Simulation summary

According to DFT-r2SCAN, a sulfur self-interstitial in zinc-blende cadmium(II) sulfide has an Eb of one added S atom of -1.56 eV, a relaxation volume Ω_rel of an interstitial sulfur atom of 23.2 Å³ and a difference in total cell magnetic moment (with minus without one interstitial S atom) of 0.00 μB.